Simulation summary

RuMg₆S₆O₂ [I4/mmm]; r²SCAN+rVV10 (remark: another spin order may be lower); net magnetic moment per f.u.: 2.00 μ_B
Co2CuAl2 [I4/mmm]; DFT (r2SCAN) (remark: another spin order may be lower); total magnetic moment: 2.72 μB per formula unit
Os2ZrAl [Fm-3m]; DFT (r2SCAN); total magnetic moment per formula unit: 0.00 μB
FeAsO₄ [P3₁21]; DFT-PBE; total magnetic moment: 0.00 μB/formula unit
NaHoF4 [I41/a]; r²SCAN0 (remark: 4f moments left out); magnetic moment per formula unit: 0.00 μB
CaIr2BeSi [I4mm]; DFT-PBEsol; magnetic moment: 0.00 μB per formula unit
NiAs-type FeSe; DFT-PBE (remark: other calculations of this phase find no net moment); magnetic moment per formula unit: 2.39 μB
PtAs2 [C2/c]; hybrid DFT (HSE06); total magnetic moment per formula unit: 0.00 μB
Dy2Mn3Sb3O14 [C2/m]; r²SCAN+U (remark: 4f moments left out; the magnetic order is undecided); total magnetic moment: 4.00 μB per formula unit
ZnAs2O3Cl2 [Pnma]; r²SCAN+D4; total spin moment: 0.00 μB per formula unit
CrRbSe₂ [C2/c]; TASK; net magnetic moment per f.u.: 0.00 μ_B
Cr2MoO8 [Cm]; r²SCAN+U+rVV10; net magnetic moment per f.u.: 0.00 μ_B
Li5(B2H7)2(BH4)3 [P21/c]; DFT (r2SCAN); magnetic moment: 0.00 μB/formula unit
Ga₂Cu₂Nd [I4/mmm]; DFT (r2SCAN) (remark: 4f moments left out); total spin moment: 0.00 μB per formula unit
Li₂O₂ [P2₁/c]; DFT (r2SCAN); net magnetic moment: 0.00 μB per formula unit
MgCr2O4 [Fd-3m]; rev-vdW-DF2 (remark: in its own antiferromagnetic order); magnetic moment: 0.00 μB/formula unit
MgMn2B4 [Immm]; DFT (r2SCAN); magnetic moment: 0.00 μB per formula unit
Zn2BeS3 [Cmc21]; DFT (r2SCAN); magnetic moment: 0.00 μB/formula unit
Ni₃Co₆V₂Ta [R3̄m]; WC (remark: another spin order may be lower); magnetic moment per formula unit: 1.88 μB
Fe₃CoS₄ [I4̄2m]; DFT (r2SCAN); total magnetic moment: 1.00 μB per formula unit
V₂HgO₆ [I4₁]; DFT-PBE; total magnetic moment per formula unit: 0.00 μB
RbNaN₂O₆ [I4̄2d]; DFT (r2SCAN); magnetic moment: 0.00 μB/formula unit
Zn₂Fe₄HfGe [P4/mmm]; DFT (r2SCAN) (remark: another spin order may be lower); magnetic moment: 7.75 μB/formula unit
NbAlCaBaO₆ [F4̄3m]; DFT (r2SCAN); net magnetic moment per f.u.: 0.00 μ_B
Zr₂VN₃ [I4/mmm]; DFT (r2SCAN) (remark: not the ground state); net magnetic moment: 2.31 μB per formula unit
SrKSb [F4̄3m]; DFT (r2SCAN); magnetic moment per formula unit: 0.00 μB
V₂AtBr₅ [C2]; r²SCAN+U+rVV10; magnetic moment per formula unit: 0.00 μB
Fe2CoAl [P4/mmm]; DFT-PBEsol (remark: another spin order may be lower); magnetic moment per formula unit: 5.46 μB
Zr12Sn3MoO32 [I-43m]; DFT (r2SCAN) (remark: the magnetic order is undecided); total spin moment: 2.00 μB/formula unit
SeS₂ [P3̄m1]; r²SCAN+D4; total spin moment per formula unit: 0.00 μB
Pb3Hf2O7 [Fmm2]; hybrid DFT (HSE06); net moment: 0.00 μB/formula unit
Zn₂CoSi [P2₁]; DFT (r2SCAN) (remark: the magnetic order is undecided); total spin moment per formula unit: 0.4 μB